tetragonal Cu$_{4}$As (space group I4/m, no. 87) was studied in HSE06, where its lowest zone-center optical phonon frequency (negative if imaginary) equals 105.8 cm^-1.
LaRh2B2C (space group I4/mmm) was studied in MACE-MPA-0 (machine-learned potential), where its lowest zone-center optical phonon frequency (negative if imaginary) equals 91.67 cm^-1.
tetragonal ordered Sn$_{0.3}$Si$_{0.7}$ (space group I$\bar{4}$m2, no. 119) (+3% uniaxial deformation along [110], cell otherwise fixed) was studied in PBEsol, where its lowest zone-center optical phonon frequency (negative if imaginary) equals 35.16 cm^-1.
Within r2SCAN, rhombohedral CaGa$_{2}$Bi$_{2}$O$_{7}$ (space group R32, no. 155) is found to have a lowest zone-center optical phonon frequency (negative if imaginary) of -51.65 cm^-1, a one-third of the trace of the high-frequency dielectric tensor of 3.749, a directionally averaged long-wavelength refractive index of 1.936 and a double refraction (n$_{e}$ − n$_{o}$) of -0.171.
Within r2SCAN, trigonal CdBe$_{7}$S$_{5}$Se$_{3}$ (space group P3m1, no. 156) (+0.5% (0001) biaxial strain) is found to have a lowest zone-center optical phonon frequency (negative if imaginary) of 38.61 cm^-1, a one-third of the trace of the high-frequency dielectric tensor of 5.299, a directionally averaged long-wavelength refractive index of 2.302 and a double refraction (n$_{e}$ − n$_{o}$) of 0.044.
Within PET-MAD-S 1.6+D3(BJ) (machine-learned potential), pyrite-type PbO$_{2}$ (space group Pa$\bar{3}$, no. 205) is found to have a lowest zone-center optical phonon frequency (negative if imaginary) of 40.25 cm^-1.
tetragonal ZrNbSn (space group I4/mmm, no. 139) (+3% biaxial strain parallel to (110), zero out-of-plane strain) was studied in HSE06, where its lowest zone-center optical phonon frequency (negative if imaginary) equals 85.12 cm^-1.
Within PBEsol, Pd5Mn (space group Cmmm) is found to have a lowest zone-center optical phonon frequency (negative if imaginary) of 128.4 cm^-1.